First-principles data

When Y(SeO3)F (P21/m) is calculated with HSE06, the total magnetization per formula unit is 0.00 μ_B.
When the Ta-Ti-Mn-Al compound TaTiMn4Al2 (P4/mmm) is calculated with r2SCAN (remark: doubtful; another spin order may be lower), the net magnetic moment is 9.45 μB/formula unit.